Calculated properties

monoclinic CsInBr₂ in C2/c was studied in PET-OMat-S (machine-learned potential) (remark: doubtful: it relaxed to a cell whose proportions differ from the given one's by over 8%), where its cell volume V equals 737.6 Å³, its number of formula units Z equals 4 and its volume per atom equals 46.10 Å³.